Computed values

We ran r²SCAN on monoclinic Cr₂NiK₂Se₆ (space group C2/m) and found that its electron mass (along b) is 2.9 m_e, its electron mass (at 8° from the normal to the bc plane) is 3.2 m_e and its electron mass (at 8° from c) is 5.4 m_e.